Task: estimate the DFT-r2SCAN result for CuGaSiSe4 (I-4).
Answer: volume 23.3 Å³/atom